According to PBEsol+DMFT, delafossite RhPdO2 (uniaxially strained by -3% along [11-20]) has an electronic specific heat coefficient Cel/T of 1.716 mJ/(mol K²). As measured, AuAl2 (Fm-3m) has a superconducting temperature of 0.145 K (nominal value, inductive) and a Sommerfeld coefficient of 3.03 mJ/(mol K²) (CaF2 type, low-temperature calorimetry). At the PBEsol + SOC level, purple plague (AuAl2) in Fm-3m shows a λ of 0.33, a Σλ_ν/λ for the three lowest phonon branches (ν = 1–3) of 41 %, a superconducting transition temperature of 0.00 K, a Tc (anisotropic) of 0.00 K, a γ (with electron-phonon mass enhancement) of 2.9 mJ/(K² mol of formula units) and a spin-summed Fermi-level DOS of 0.31 per eV per atom. At the r2SCAN level, Ca3 Ge3 Pd2 in Cmcm, no. 63 shows a distance to the convex hull of 32 meV atom⁻¹, a cohesive energy per atom of 4.04 eV per atom, a density of states at the Fermi level of 0.59 per eV per atom, a γ_bare of 11.04 mJ/(mol K²) and a volumetric mass density of 5.41 g/cm3. According to r2SCAN, In7RhGeO8 in F-43m has a lattice vibrational entropy at 50 K of 42 J/(mol K), a lattice vibrational entropy at 100 K of 133 J/(mol K), a lattice vibrational entropy at 200 K of 301 J/(mol K), a lattice vibrational entropy at 298 K of 432 J/(mol K), a lattice vibrational entropy at 600 K of 700 J/(mol K) and a lattice vibrational entropy at 1000 K of 910 J/(mol K).